Formula & Space group & Method & Vibrational entropy at 50 K [J/(mol K)] & Vibrational entropy at 100 K [J/(mol K)] & Vibrational entropy at 200 K [J/(mol K)] & Vibrational entropy at 298 K [J/(mol K)] & Vibrational entropy at 600 K [J/(mol K)] & Vibrational entropy at 1000 K [J/(mol K)] \\
\hline
wurtsalt ZnZrN2 & P3m1 & DFT-r2SCAN & 5.6 & 21.6 & 54.8 & 82.8 & 143.6 & 192.0 \\